DFT (r2SCAN) run on Cs2Pd3Hg4Tl (R-3m) finished: unit-cell volume (hexagonal axes) = 887.4 Å³, number of atoms in the cell = 30
PET-OMAD-S (machine-learned potential) run on monoclinic Na2LaSbTe3S (No. 6) finished: unit cell volume (8 atoms) = 242.7 Å³
DFT (r2SCAN) run on monoclinic scandium orthoniobate (No. 12) finished: unit cell volume (Z = 4) = 328.8 Å³, volume per atom = 13.70 Å³
hybrid DFT (HSE06) run on SrHg3Ga (I4mm) finished: unit cell volume = 257.0 Å³, number of atoms in the cell = 10
DFT-PBE run on tetragonal SrCrF4 (No. 140) finished: unit-cell volume (Z = 4) = 366.2 Å³, volume per atom = 15.26 Å³
DFT (r2SCAN) run on orthorhombic RbAg3Cl6 (No. 65) finished: volume of the unit cell = 526.3 Å³, number of formula units Z = 2, volume per atom = 26.32 Å³
SOGGA run on orthorhombic Cr2MoCo5 (No. 65) finished: volume of the conventional unit cell (Z = 2) = 172.3 Å³
DFT (r2SCAN) run on rhombohedral BaMg6O(PO4)4 (No. 166) finished: conventional cell volume (hexagonal axes, Z = 3) = 909.7 Å³
DFT-PBEsol run on rhombohedral Ba2TlNbO6 (No. 148) finished: cell volume V (hexagonal axes) = 443.9 Å³, number of atoms in the cell = 30
DFT (r2SCAN) run on tetragonal Na2HgGeO4 (No. 82) finished: volume of the conventional unit cell (16 atoms) = 237.1 Å³
r2SCAN+D3(BJ) run on rhombohedral Sb6WO12 (No. 148) finished: cell volume V (hexagonal axes) = 904.3 Å³, number of formula units Z = 3
PET-OMat-S (machine-learned potential) run on hexagonal lutecium (No. 194) finished: cell volume = 59.02 Å³, number of atoms in the cell = 2, volume per atom = 29.51 Å³